First-principles data

crystal  space group  case  method  conduction-band deformation potential [eV]
α-TiNBr  Pmmn  temperature: 300, bands: hse06, carriers: electrons, doping: 19  strained cells' levels (r2SCAN, without spin-orbit coupling)  2.2
ZrSe2  P-3m1  temperature: 300, bands: hse06, carriers: electrons, doping: 19  strained cells' levels (r2SCAN, without spin-orbit coupling)  3.2
MgCdSeS  Pna2$_1$  temperature: 600, bands: hse06, carriers: electrons, doping: 19  strained cells' levels (r2SCAN, without spin-orbit coupling)  3.4
SrIn$_2$P$_2$  P6$_3$/mmc  -  strained cells' levels (r2SCAN, without spin-orbit coupling)  5.4